First-principles data

Calculations on Li2(O2)Br2 (#12) with r2SCAN+rVV10 yield a unit cell volume of 234.6 Å³ and a number of atoms in the cell of 12. With SevenNet-0 (machine-learned potential), we obtain for Ca5MgSSe5 (Cm) a unit cell volume (Z = 2) of 599.7 Å³ and a volume per atom of 24.99 Å³.